DFT results

When Na3Cr3Ti2O10 [Cm] is calculated with r2SCAN, the cell volume V is 415.1 Å³ and the number of formula units Z is 2.
We ran r2SCAN on CaMg2Pd [Cmcm] and found that its unit cell volume is 369.1 Å³ and its number of formula units Z is 4.
We ran r2SCAN on LiMoO3 [P-1] and found that its volume of the unit cell (Z = 2) is 105.2 Å³.
We ran HSEsol on Tl24SrHg7Br40 [I-4m2] and found that its volume of the unit cell (Z = 2) is 4602 Å³.
When EuZnGe [P63/mmc] is calculated with MACE-MPA-0 (machine-learned potential), the unit cell volume is 138.3 Å³ and the number of formula units Z is 2.
We ran r2SCANh on K2EuSiSe5 [P21/c] and found that its cell volume (Z = 4) is 1036 Å³ and its volume per atom is 28.79 Å³.
We ran PBEsol on Na4Li2CdBr8 [I4/mmm] and found that its unit-cell volume (Z = 2) is 772.4 Å³ and its volume per atom is 25.75 Å³.
We ran PBE+D3 on Zn4SbB3O10 [Cm] and found that its unit cell volume (36 atoms) is 418.2 Å³ and its volume per atom is 11.62 Å³.
When Li6YScO6 [R3] is calculated with r2SCAN, the unit cell volume (hexagonal axes) is 430.5 Å³ and the number of formula units Z is 3.
We ran MACE-MPA-0 (machine-learned potential) on In2BAs3 [P3m1] and found that its volume of the conventional unit cell (6 atoms) is 147.2 Å³.
When Mg7Cd8Zn16SnTe32 [P-42m] is calculated with HSEsol, the unit cell volume is 1981 Å³, the number of formula units Z is 1 and the volume per atom is 30.95 Å³.
When InGaAl4N5As [Cm] is calculated with SOGGA11, the volume of the unit cell (24 atoms) is 310.6 Å³ and the volume per atom is 12.94 Å³.
We ran r2SCAN-L on MgHgSe2 [Pmn21] and found that its unit cell volume is 207.1 Å³, its number of atoms in the cell is 8 and its volume per atom is 25.88 Å³.
We ran r2SCAN+rVV10 on RaAuBi [I41md] and found that its volume of the unit cell (Z = 4) is 412.0 Å³ and its volume per atom is 34.33 Å³.
We ran PBE on AgAl2S4 [I4/mmm] and found that its conventional cell volume is 307.0 Å³, its number of atoms in the cell is 14 and its volume per atom is 21.93 Å³.
When Nb4CN [P-3m1] is calculated with r2SCAN, the unit cell volume (Z = 1) is 83.39 Å³.
We ran PBE on AgCuAl2 [R3m] and found that its conventional cell volume (hexagonal axes, 12 atoms) is 187.0 Å³.
When Cr3Co5 [Cmmm] is calculated with PET-OMat-S (machine-learned potential), the unit-cell volume is 170.8 Å³, the number of atoms in the cell is 16 and the volume per atom is 10.68 Å³.
When Mg4SnSiO8 [F-43m] is calculated with PBEsol, the unit cell volume is 601.5 Å³ and the number of atoms in the cell is 56.
We ran WC on Ti2GaB6 [R-3m] and found that its unit cell volume (hexagonal axes) is 233.8 Å³ and its number of atoms in the cell is 27.
When Er7Ir2Po2 [Imm2] is calculated with r2SCAN, the volume of the unit cell (Z = 2) is 590.3 Å³.
When Rb5Ti4O6F9 [P-3m1] is calculated with HSE06, the unit-cell volume is 342.5 Å³ and the number of formula units Z is 1.
We ran r2SCAN on SnGeSe4 [Cmmm] and found that its unit cell volume is 309.4 Å³ and its number of formula units Z is 2.
When Al3As2Sb [P3m1] is calculated with r2SCAN, the conventional cell volume is 149.9 Å³, the number of atoms in the cell is 6 and the volume per atom is 24.99 Å³.
We ran PET-OMAD-S (machine-learned potential) on AgInTe2 [P3m1] and found that its unit cell volume (Z = 1) is 133.5 Å³ and its volume per atom is 33.37 Å³.
When langasite-type La3Zn3Ge2SbO14 is calculated with r2SCAN, the unit-cell volume is 314.6 Å³ and the number of atoms in the cell is 23.
We ran r2SCAN on NiBC3N3 [Imma] and found that its unit cell volume is 345.0 Å³ and its number of formula units Z is 4.
When PdInAgCu [P4mm] is calculated with r2SCAN+D3(BJ)-ATM+SOC, the unit cell volume (Z = 1) is 64.48 Å³.
We ran rSCAN on Li2In [I4/mmm] and found that its volume of the conventional unit cell is 109.3 Å³, its number of atoms in the cell is 6 and its volume per atom is 18.21 Å³.
When Zn2AlNO2 [Cmc21] is calculated with MS1, the volume of the conventional unit cell (Z = 4) is 274.7 Å³ and the volume per atom is 11.45 Å³.
When HgPb4S5 [R-3m] is calculated with PBE0, the unit-cell volume (hexagonal axes) is 759.4 Å³, the number of atoms in the cell is 30 and the volume per atom is 25.31 Å³.
When UCoSn [P-62m] is calculated with r2SCAN, the unit-cell volume is 176.8 Å³, the number of formula units Z is 3 and the volume per atom is 19.65 Å³.